First-principles data

When O on Cl's site in AlICl6 [P21] (site 2a at 0.19 0.81 0.95, in equilibrium with the phases into which the crystal would decompose) is calculated with r²SCAN+rVV10 with HSE06 band edges, the defect formation energy ΔH_D,q (q = +1, E_F = E_V) is 0.92 eV, the defect formation energy ΔH_D,q (q = 0, E_F = E_V) is 1.10 eV and the defect formation energy ΔH_D,q (q = -1, E_F = E_V) is 3.24 eV.
When a Mg-site vacancy (V_Mg) in MgB₇ (magnesium heptaboride) [Imma] (Wyckoff position 4e (0, 0.25, 0.63), at the chemical potential limit most favorable to the defect) is calculated with r²SCAN with HSE06 band edges, the defect formation energy ΔH_D,q (q = 0, E_F = E_V) is 1.20 eV, the defect formation energy ΔH_D,q (q = -1, E_F = E_V) is 1.90 eV and the defect formation energy ΔH_D,q (q = -2, E_F = E_V) is 2.97 eV.
We ran r²SCAN with HSE06 band edges on Mg at the Ca position (Mg_Ca) in CaCN₂ (calcium cyanamide) [R3̄m] (growth conditions giving the lowest defect formation energy) and found that its defect formation energy ΔH_D,q (q = 0, E_F = E_V) is 0.24 eV and its defect formation energy ΔH_D,q (q = -2, E_F = E_V) is 10.74 eV.
We ran r²SCAN+rVV10 with HSE06 band edges on a native Mg interstitial (Mgᵢ) in magnesium zinc selenide (Mg₃ZnSe₄) [P4̄3m] (growth conditions giving the lowest defect formation energy) and found that its defect formation energy ΔH_D,q (q = +2, E_F = E_V) is -1.95 eV and its defect formation energy ΔH_D,q (q = 0, E_F = E_V) is 3.68 eV.
We ran r²SCAN+rVV10 with HSE06 band edges on Li at the Mg position (Li_Mg) in magnesium mercury cadmium sulfide (MgHgCd₂S₄) [I4̄2m] (growth conditions giving the lowest defect formation energy) and found that its defect formation energy ΔH_D,q (q = +1, E_F = E_V) is 0.22 eV and its defect formation energy ΔH_D,q (q = -1, E_F = E_V) is 1.47 eV.
When a K-site vacancy (V_K) in K₈At₅Br₃ [R3̄m] (Wyckoff site 18h, x = 0.16, y = 0.84, z = 0.59, growth conditions giving the lowest defect formation energy) is calculated with r²SCAN+rVV10 with HSE06 band edges, the defect formation energy ΔH_D,q (q = +1, E_F = E_V) is -0.06 eV, the defect formation energy ΔH_D,q (q = 0, E_F = E_V) is 0.42 eV and the defect formation energy ΔH_D,q (q = -1, E_F = E_V) is 2.05 eV.
When Si at the P position (Si_P) in tetragonal zinc diphosphide (Wyckoff position 8b at (0.18, 0.7, 0.44), most favourable chemical potential limit for the defect) is calculated with r²SCAN with HSE06 band edges (remark: further charges may be stable), the defect formation energy ΔH_D,q (q = 0, E_F = E_V) is 1.67 eV and the defect formation energy ΔH_D,q (q = -1, E_F = E_V) is 2.48 eV.
We ran r²SCAN+rVV10 with HSE06 band edges on a native S interstitial (Sᵢ) in yttrium gallium sulfide (YGaS₃) [Ama2] (growth conditions giving the lowest defect formation energy) (remark: further charges may be stable) and found that its defect formation energy ΔH_D,q (q = 0, E_F = E_V) is 0.39 eV and its defect formation energy ΔH_D,q (q = -2, E_F = E_V) is 4.42 eV.
We ran r²SCAN with HSE06 band edges on N on C's site in MgB2C2 [Cmce] (site 8e at 0.25 0.43 0.25, in the growth that favours it most) and found that its defect formation energy ΔH_D,q (q = +1, E_F = E_V) is -0.88 eV and its defect formation energy ΔH_D,q (q = 0, E_F = E_V) is 0.95 eV.
We ran r²SCAN with HSE06 band edges on F on O's site in Lu2O3 [Ia-3] (in the growth that favours it most) (remark: further charges may be stable) and found that its defect formation energy ΔH_D,q (q = +1, E_F = E_V) is -4.04 eV and its defect formation energy ΔH_D,q (q = -1, E_F = E_V) is 6.51 eV.
When Cr at the Ga position (Cr_Ga) in alpha′-gallium(III) sulfide [Cc] (Wyckoff position 4a at (0.16, 0.4, 0.49), chemical potentials most favourable to the defect) is calculated with r²SCAN with HSE06 band edges, the defect formation energy ΔH_D,q (q = +1, E_F = E_V) is 0.92 eV, the defect formation energy ΔH_D,q (q = 0, E_F = E_V) is 1.55 eV, the defect formation energy ΔH_D,q (q = -1, E_F = E_V) is 3.20 eV, the defect formation energy ΔH_D,q (q = -2, E_F = E_V) is 6.01 eV and the defect formation energy ΔH_D,q (q = -3, E_F = E_V) is 9.60 eV.
We ran r²SCAN+rVV10 with HSE06 band edges on a Bi-site vacancy (V_Bi) in Bi₂GeTe₄ [R3̄m] (growth conditions giving the lowest defect formation energy) (remark: further charges may be stable) and found that its defect formation energy ΔH_D,q (q = +3, E_F = E_V) is 0.90 eV, its defect formation energy ΔH_D,q (q = +2, E_F = E_V) is 1.30 eV, its defect formation energy ΔH_D,q (q = +1, E_F = E_V) is 1.24 eV and its defect formation energy ΔH_D,q (q = -3, E_F = E_V) is 1.78 eV.
We ran r²SCAN+rVV10 with HSE06 band edges on a Sb-site vacancy (V_Sb) in CdInSbTe [R3m] (growth conditions giving the lowest defect formation energy) (remark: further charges may be stable) and found that its defect formation energy ΔH_D,q (q = -3, E_F = E_V) is 4.51 eV.
When F at the O position (F_O) in α-quartz germanium dioxide (growth conditions giving the lowest defect formation energy) is calculated with r²SCAN with HSE06 band edges, the defect formation energy ΔH_D,q (q = +1, E_F = E_V) is -2.58 eV, the defect formation energy ΔH_D,q (q = 0, E_F = E_V) is 1.92 eV and the defect formation energy ΔH_D,q (q = -1, E_F = E_V) is 5.56 eV.
When Cr at the Sn position (Cr_Sn) in CaSnO₃ (calcium stannate) [R3̄] (growth conditions giving the lowest defect formation energy) is calculated with r²SCAN with HSE06 band edges, the defect formation energy ΔH_D,q (q = +2, E_F = E_V) is -2.22 eV and the defect formation energy ΔH_D,q (q = -1, E_F = E_V) is 3.80 eV.
We ran r²SCAN with HSE06 band edges on Al vacancy in sillimanite (Al2SiO5) [Pnma] (site 4a at 0 0 0, in the growth that favours it most) and found that its defect formation energy ΔH_D,q (q = +2, E_F = E_V) is 5.55 eV, its defect formation energy ΔH_D,q (q = +1, E_F = E_V) is 6.31 eV, its defect formation energy ΔH_D,q (q = -2, E_F = E_V) is 10.72 eV and its defect formation energy ΔH_D,q (q = -3, E_F = E_V) is 14.77 eV.
We ran r²SCAN with HSE06 band edges on a Pt-site vacancy (V_Pt) in PtSi₃As₂ [P1] (Wyckoff position 1a at (0, 0, 0), chemical potentials most favourable to the defect) and found that its defect formation energy ΔH_D,q (q = +2, E_F = E_V) is 3.27 eV, its defect formation energy ΔH_D,q (q = +1, E_F = E_V) is 3.42 eV, its defect formation energy ΔH_D,q (q = 0, E_F = E_V) is 3.08 eV, its defect formation energy ΔH_D,q (q = -1, E_F = E_V) is 3.59 eV and its defect formation energy ΔH_D,q (q = -2, E_F = E_V) is 4.49 eV.
When interstitial Li in alpha-Bi2O3 [P21/c] (in the growth that favours it most) is calculated with r²SCAN with HSE06 band edges (remark: further charges may be stable), the defect formation energy ΔH_D,q (q = +1, E_F = E_V) is -1.19 eV.
We ran r²SCAN+rVV10 with HSE06 band edges on N at the O position (N_O) in PrOBr (praseodymium oxybromide) [P4/nmm] (growth conditions giving the lowest defect formation energy) and found that its defect formation energy ΔH_D,q (q = +2, E_F = E_V) is -1.32 eV, its defect formation energy ΔH_D,q (q = +1, E_F = E_V) is 0.41 eV and its defect formation energy ΔH_D,q (q = -1, E_F = E_V) is 3.44 eV.
When C at the P position (C_P) in chalcopyrite cadmium germanium phosphide [I4̄2d] (growth conditions giving the lowest defect formation energy) is calculated with r²SCAN with HSE06 band edges, the defect formation energy ΔH_D,q (q = 0, E_F = E_V) is 3.03 eV and the defect formation energy ΔH_D,q (q = -1, E_F = E_V) is 3.05 eV.
When interstitial H in BaTeS3 [Pnma] (in the growth that favours it most) is calculated with r²SCAN+rVV10 with HSE06 band edges, the defect formation energy ΔH_D,q (q = +1, E_F = E_V) is -0.07 eV, the defect formation energy ΔH_D,q (q = 0, E_F = E_V) is 1.62 eV and the defect formation energy ΔH_D,q (q = -1, E_F = E_V) is 3.09 eV.
We ran r²SCAN with HSE06 band edges on Cr at the Zn position (Cr_Zn) in stannite CuZn₂InSe₄ (growth conditions giving the lowest defect formation energy) and found that its defect formation energy ΔH_D,q (q = +2, E_F = E_V) is 0.42 eV, its defect formation energy ΔH_D,q (q = +1, E_F = E_V) is 0.46 eV, its defect formation energy ΔH_D,q (q = 0, E_F = E_V) is 1.04 eV and its defect formation energy ΔH_D,q (q = -1, E_F = E_V) is 2.53 eV.
We ran r²SCAN with HSE06 band edges on a N-site vacancy (V_N) in lithium beryllium nitride (LiBeN) [P2₁/c] (growth conditions giving the lowest defect formation energy) and found that its defect formation energy ΔH_D,q (q = +3, E_F = E_V) is -2.10 eV, its defect formation energy ΔH_D,q (q = +2, E_F = E_V) is -1.88 eV, its defect formation energy ΔH_D,q (q = +1, E_F = E_V) is -0.95 eV, its defect formation energy ΔH_D,q (q = 0, E_F = E_V) is 2.25 eV and its defect formation energy ΔH_D,q (q = -1, E_F = E_V) is 6.14 eV.
We ran r²SCAN with HSE06 band edges on Fe at the Mg position (Fe_Mg) in 1:2 ordered perovskite barium magnesium tantalate (growth conditions giving the lowest defect formation energy) (remark: further charges may be stable) and found that its defect formation energy ΔH_D,q (q = +2, E_F = E_V) is -4.01 eV, its defect formation energy ΔH_D,q (q = +1, E_F = E_V) is -2.99 eV and its defect formation energy ΔH_D,q (q = -1, E_F = E_V) is 4.50 eV.